Computed values

the Boltzmann equation for a metal (on r²SCAN's electron-phonon coupling, with PBEsol's spin-orbit correction) gives Lu3S4 in No. 139 an electron MFP at room temperature of 10.4 nm, an intrinsic (phonon-limited) resistivity ρ at room temperature of 24.47 μΩ cm, an electrical resistivity of a square nanowire 8 nm wide at room temperature (r2SCAN, with any SOC correction) of 39.6 μΩ cm, a τ_Drude (300 K, r2SCAN, SOC-corrected where applicable) of 12.7 fs, a ratio of worst-direction to best-direction resistivity in r2SCAN, after any SOC correction of 1.35 and a r2SCAN electron-phonon resistivity at room temperature in the lowest-resistivity direction, including any SOC correction of 22.37 μΩ cm.